{"compound": "CsHfF₅", "space_group": "P4/mmm", "method": "r²SCAN", "cell volume [Å³]": 151.5, "number of formula units Z": 1}
{"compound": "CeFeGa₂", "space_group": "Cmcm", "method": "r²SCAN", "unit cell volume [Å³]": 287.5, "number of formula units Z": 4}
{"compound": "Gd₂Re₂Si₂B", "space_group": "C2/m", "method": "r²SCAN", "volume of the conventional unit cell (14 atoms) [Å³]": 248.1, "volume per atom [Å³]": 17.72}
{"compound": "LiAg2PSe4", "space_group": "I-42m", "method": "GGA-PBEsol", "unit cell volume (16 atoms) [Å³]": 385.4}